First-principles data

Q: What does DFT-r2SCAN give for Ba₂RhPt₃In₄ (P4̄m2, tetragonal)?
A: The bulk modulus is 79.5 GPa.